First-principles data

InAs0.1875P0.8125/In0.9375Al0.0625P on InP(110) by HSE06 with spin–orbit coupling -> electron barrier from the first layer into the second 0.123 eV, hole barrier from the first layer into the second 0.164 eV, theoretical first layer's gap 1.180 eV, theoretical second layer's gap 1.468 eV
InAs1−xSbx (x = 0.4375)–AlSb heterointerface, pseudomorphic on InAs0.75Sb0.25(001) by HSE06 with spin–orbit coupling (remark: a layer has next to no gap) -> electron barrier from the first layer into the second 1.236 eV, hole barrier from the first layer into the second 0.216 eV, theoretical first layer's gap 0.036 eV, theoretical second layer's gap 1.488 eV
AlP–Al0.4375Ga0.5625As0.9375Sb0.0625 heterointerface, pseudomorphic on GaAs(001) by HSE06 with spin–orbit coupling -> electron barrier from the first layer into the second 0.696 eV, hole barrier from the first layer into the second -0.817 eV, theoretical first layer's gap 1.89 eV, theoretical second layer's gap 1.77 eV
In0.8125Al0.1875As0.6875P0.3125–InAs heterointerface, pseudomorphic on InAs(001) by HSE06 with spin–orbit coupling -> electron barrier from the first layer into the second -0.377 eV, hole barrier from the first layer into the second -0.100 eV, theoretical first layer's gap 0.777 eV, theoretical second layer's gap 0.300 eV
InAs1−xPx (x = 0.25)–InAs heterointerface, pseudomorphic on GaSb(001) by HSE06 with spin–orbit coupling -> electron barrier from the first layer into the second -0.120 eV, hole barrier from the first layer into the second -0.052 eV, theoretical first layer's gap 0.435 eV, theoretical second layer's gap 0.263 eV
In0.9375Al0.0625As/In0.125Al0.875Sb on In0.125Al0.875Sb(110) by HSE06 with spin–orbit coupling -> electron barrier from the first layer into the second 1.59 eV, hole barrier from the first layer into the second -0.187 eV, theoretical first layer's gap 0.0907 eV, theoretical second layer's gap 1.49 eV
GaSb–In0.1875Ga0.8125As0.375Sb0.625 heterointerface, pseudomorphic on GaSb(001) by HSE06 with spin–orbit coupling -> electron barrier from the first layer into the second -0.421 eV, hole barrier from the first layer into the second 0.105 eV, theoretical first layer's gap 0.589 eV, theoretical second layer's gap 0.272 eV
InxAl1−xP (x = 0.5)–AlxGa1−xAs (x = 0.5625) heterointerface, pseudomorphic on GaAs(001) by HSE06 with spin–orbit coupling -> electron barrier from the first layer into the second 0.216 eV, hole barrier from the first layer into the second -0.459 eV, theoretical first layer's gap 2.199 eV, theoretical second layer's gap 1.956 eV
In0.25Al0.625Ga0.125As–AlAs1−xPx (x = 0.8125) heterointerface, pseudomorphic on GaAs(001) by HSE06 with spin–orbit coupling -> electron barrier from the first layer into the second -0.513 eV, hole barrier from the first layer into the second 0.579 eV, theoretical first layer's gap 1.789 eV, theoretical second layer's gap 1.854 eV
Al0.1875Ga0.8125N/In0.125Al0.5Ga0.375N on Al0.1875Ga0.8125N(10−10) by HSE06 with spin–orbit coupling -> electron barrier from the first layer into the second -0.0597 eV, theoretical first layer's gap 3.62 eV, theoretical second layer's gap 3.56 eV
ZnTe–HgxMg1−xSe (x = 0.625) heterointerface, pseudomorphic on ZnTe(001) by HSE06 with spin–orbit coupling -> electron barrier from the first layer into the second -1.633 eV, hole barrier from the first layer into the second 0.583 eV, theoretical first layer's gap 1.989 eV, theoretical second layer's gap 0.939 eV
SrZrO3–BiYO3 heterointerface, pseudomorphic on SrZrO3(001) by a dielectric-dependent hybrid with spin–orbit coupling (remark: this method failed a lab check: barrier for electrons) -> electron barrier from the first layer into the second -0.873 eV